DFT results

## W3MoSe4S4 (space group P-6m2)
HSE06 with spin–orbit coupling results
undoped a-axis Seebeck coefficient at 600 K: -248 μV/K
undoped a-axis Seebeck coefficient at 900 K: -201 μV/K

## SrV2O6 (strontium metavanadate) (space group P-31m, trigonal)
r2SCAN with spin–orbit coupling results
undoped a-axis Seebeck coefficient at 900 K: -621 μV/K
S_c (undoped, 900 K): 1277 μV/K

## CaYCuTe3 (space group P21/m)
r2SCAN with spin–orbit coupling results
remark: The undoped crystal's own electrons and holes change the coefficient by 10 μV/K or more up to 10¹⁸ per cm³ at 600 K and up to 10¹⁹ at 900 K, and the second set's often at heavier doping and lower temperature too. Those values, of which some even have their sign reversed, hang on the gap, and on giving electrons and holes the same relaxation time. r2SCAN usually makes a gap too narrow. HSE06 gives these bands a gap of 0.92 eV
undoped Seebeck coefficient along the best-conducting direction at 900 K: -12 μV/K
intrinsic thermopower along the second most conductive direction at 300 K: -701 μV/K
intrinsic thermopower along the second most conductive direction at 600 K: -452 μV/K
intrinsic thermopower along the second most conductive direction at 900 K: -346 μV/K

## AgBiOS (space group P4/nmm, tetragonal)
HSE06 with spin–orbit coupling results
undoped Seebeck coefficient at 600 K: -309 μV/K
undoped Seebeck coefficient at 900 K: -236 μV/K

## SrNiTeO6 (space group P312, trigonal)
r2SCAN+U with spin–orbit coupling results
remark: The holes are so heavy that they may hop rather than move in bands, which the calculation assumes
undoped a-axis Seebeck coefficient at 900 K: -610 μV/K
S_c (undoped, 900 K): 193 μV/K

## Ge2Sb2Se5 (space group P-3m1)
HSE06 with spin–orbit coupling results
undoped Seebeck coefficient at 300 K: -24 μV/K
undoped Seebeck coefficient at 600 K: 36 μV/K

## BaAu2GeSeS3 (space group P1, triclinic)
HSE06 with spin–orbit coupling results
undoped Seebeck coefficient along the best-conducting direction at 900 K: 131 μV/K
intrinsic thermopower along the second most conductive direction at 900 K: -100 μV/K
intrinsic S at T = 900 K along the principal axis with the smallest σ: -554 μV/K

## SnSiP3 (space group Pnma)
HSE06 with spin–orbit coupling results
undoped a-axis Seebeck coefficient at 300 K: 6 μV/K
undoped a-axis Seebeck coefficient at 600 K: 10 μV/K
undoped a-axis Seebeck coefficient at 900 K: 13 μV/K
S_b (undoped, 300 K): -3 μV/K
S_b (undoped, 600 K): -6 μV/K
S_b (undoped, 900 K): -10 μV/K

## In3AsTe3 (space group Cm, monoclinic)
HSE06 with spin–orbit coupling results
undoped Seebeck coefficient at 300 K: -368 μV/K
undoped Seebeck coefficient at 600 K: -211 μV/K
undoped Seebeck coefficient at 900 K: -157 μV/K

## PbS3 (space group P21/m)
HSE06 with spin–orbit coupling results
undoped Seebeck coefficient at 300 K: -116 μV/K
undoped Seebeck coefficient at 600 K: -53 μV/K
undoped Seebeck coefficient at 900 K: -28 μV/K

## BaPtGe (space group P213, cubic)
r2SCAN with spin–orbit coupling results
remark: The undoped crystal's own electrons and holes change the coefficient by 10 μV/K or more up to 10²¹ per cm³ at 300 K, up to 10²¹ at 600 K and up to 10²¹ at 900 K, and the second set's often at heavier doping and lower temperature too. Those values hang on the overlap, and on giving electrons and holes the same relaxation time. HSE06 gives these bands no gap
undoped Seebeck coefficient at 300 K: 6 μV/K
undoped Seebeck coefficient at 600 K: 11 μV/K
undoped Seebeck coefficient at 900 K: 16 μV/K

## SrCa3Te4 (space group Cmmm)
r2SCAN with spin–orbit coupling results
undoped Seebeck coefficient at 900 K: -237 μV/K

## ErB2C2 (space group P4/mbm, tetragonal)
DFT-HSE06 results
undoped a-axis Seebeck coefficient at 300 K: -1 μV/K
undoped a-axis Seebeck coefficient at 600 K: -3 μV/K
undoped a-axis Seebeck coefficient at 900 K: -4 μV/K
S_c (undoped, 300 K): -12 μV/K
S_c (undoped, 600 K): -22 μV/K
S_c (undoped, 900 K): -27 μV/K

## BeSnAsP (space group Cc, monoclinic)
HSE06 with spin–orbit coupling results
undoped Seebeck coefficient at 900 K: 14 μV/K

## alpha-elemental boron
r2SCAN with spin–orbit coupling results
undoped Seebeck coefficient at 900 K: 444 μV/K

## NbAs2 (niobium diarsenide) (space group C2/m, monoclinic)
r2SCAN with spin–orbit coupling results
remark: The undoped crystal's own electrons and holes change the coefficient by 10 μV/K or more up to 10²⁰ per cm³ at 300 K, up to 10²¹ at 600 K and up to 10²¹ at 900 K, and the second set's often at heavier doping and lower temperature too. Those values, of which some even have their sign reversed, hang on the overlap, and on giving electrons and holes the same relaxation time. r2SCAN can close a real gap. HSE06 gives these bands no gap
intrinsic S at T = 300 K along the principal axis with the smallest σ: 35 μV/K
intrinsic S at T = 600 K along the principal axis with the smallest σ: 31 μV/K
intrinsic S at T = 900 K along the principal axis with the smallest σ: 28 μV/K

## SrSb2 (space group P21/m)
r2SCAN with spin–orbit coupling results
remark: The undoped crystal's own electrons and holes change the coefficient by 10 μV/K or more up to 10¹⁹ per cm³ at 300 K, up to 10²⁰ at 600 K and up to 10²⁰ at 900 K, and the second set's often at heavier doping and lower temperature too. Those values, of which some even have their sign reversed, hang on the gap, and on giving electrons and holes the same relaxation time. r2SCAN usually makes a gap too narrow. HSE06 gives these bands a gap of 0.07 eV
intrinsic S at T = 300 K along the principal axis with the smallest σ: -102 μV/K
intrinsic S at T = 600 K along the principal axis with the smallest σ: -44 μV/K
intrinsic S at T = 900 K along the principal axis with the smallest σ: -24 μV/K

## LiSrN (space group P42/mmc)
HSE06 with spin–orbit coupling results
undoped a-axis Seebeck coefficient at 600 K: -812 μV/K
undoped a-axis Seebeck coefficient at 900 K: -561 μV/K
S_c (undoped, 600 K): -577 μV/K
S_c (undoped, 900 K): -431 μV/K

## LaSc3S6 (space group P21/m, monoclinic)
HSE06 with spin–orbit coupling results
undoped Seebeck coefficient along the best-conducting direction at 900 K: -398 μV/K
intrinsic thermopower along the second most conductive direction at 900 K: 501 μV/K
intrinsic S at T = 900 K along the principal axis with the smallest σ: -159 μV/K

## TaS5 (space group P21/m)
HSE06 with spin–orbit coupling results
undoped Seebeck coefficient along the best-conducting direction at 300 K: -8 μV/K
undoped Seebeck coefficient along the best-conducting direction at 600 K: -14 μV/K
undoped Seebeck coefficient along the best-conducting direction at 900 K: -18 μV/K

## Ag3Rh(PO4)2 (space group C2/m)
r2SCAN with spin–orbit coupling results
undoped Seebeck coefficient at 900 K: -485 μV/K

## AsTeSe2 (space group P1, triclinic)
r2SCAN with spin–orbit coupling results
remark: The undoped crystal's own electrons and holes change the coefficient by 10 μV/K or more up to 10¹⁸ per cm³ at 900 K, and the second set's often at heavier doping and lower temperature too. Those values hang on the gap, and on giving electrons and holes the same relaxation time. r2SCAN usually makes a gap too narrow. HSE06 gives these bands a gap of 1.35 eV
undoped Seebeck coefficient at 600 K: -138 μV/K
undoped Seebeck coefficient at 900 K: -137 μV/K

## Sr2IrTaO6 (space group C2/m, monoclinic)
r2SCAN with spin–orbit coupling results
undoped Seebeck coefficient at 900 K: -790 μV/K

## anti-Ruddlesden-Popper Ca4Sb2O (space group I4/mmm, tetragonal)
HSE06 with spin–orbit coupling results
undoped Seebeck coefficient at 900 K: -150 μV/K

## α-Na2PtO3
r2SCAN with spin–orbit coupling results
undoped Seebeck coefficient at 900 K: -262 μV/K

## Ba3SrSi2 (space group Pmc21, orthorhombic)
HSE06 with spin–orbit coupling results
S_c (undoped, 300 K): -569 μV/K
S_c (undoped, 600 K): -241 μV/K
S_c (undoped, 900 K): -209 μV/K

## Y3In3HfSe8 (space group R-3m, rhombohedral)
HSE06 with spin–orbit coupling results
undoped a-axis Seebeck coefficient at 300 K: -126 μV/K
undoped a-axis Seebeck coefficient at 600 K: -80 μV/K
undoped a-axis Seebeck coefficient at 900 K: -56 μV/K
S_c (undoped, 300 K): 1086 μV/K
S_c (undoped, 600 K): 613 μV/K
S_c (undoped, 900 K): 454 μV/K

## MgAl2Se4 (space group R-3m, rhombohedral)
r2SCAN with spin–orbit coupling results
undoped a-axis Seebeck coefficient at 900 K: -761 μV/K
S_c (undoped, 900 K): -1020 μV/K

## TiIrZnAl (space group F-43m, cubic)
r2SCAN with spin–orbit coupling results
remark: The undoped crystal's own electrons and holes change the coefficient by 10 μV/K or more up to 10¹⁹ per cm³ at 600 K and up to 10²⁰ at 900 K, and the second set's often at heavier doping and lower temperature too. Those values hang on the gap, and on giving electrons and holes the same relaxation time. HSE06 gives these bands a gap of 0.71 eV
undoped Seebeck coefficient at 300 K: 182 μV/K
undoped Seebeck coefficient at 600 K: 95 μV/K
undoped Seebeck coefficient at 900 K: 73 μV/K

## Cu2BeSiS4 (space group I-42m)
r2SCAN with spin–orbit coupling results
undoped Seebeck coefficient at 900 K: -382 μV/K

## CaBi2O6 (space group P42/mnm)
HSE06 with spin–orbit coupling results
undoped a-axis Seebeck coefficient at 600 K: -694 μV/K
undoped a-axis Seebeck coefficient at 900 K: -489 μV/K
S_c (undoped, 600 K): -707 μV/K
S_c (undoped, 900 K): -497 μV/K

## BiTe2 (space group C2/m, monoclinic)
r2SCAN with spin–orbit coupling results
remark: The undoped crystal's own electrons and holes change the coefficient by 10 μV/K or more up to 10¹⁹ per cm³ at 300 K, up to 10¹⁹ at 600 K and up to 10²⁰ at 900 K, and the second set's often at heavier doping and lower temperature too. Those values hang on the gap, and on giving electrons and holes the same relaxation time. r2SCAN usually makes a gap too narrow. HSE06 gives these bands a gap of 0.15 eV
undoped Seebeck coefficient at 300 K: -19 μV/K
undoped Seebeck coefficient at 600 K: -8 μV/K
undoped Seebeck coefficient at 900 K: 12 μV/K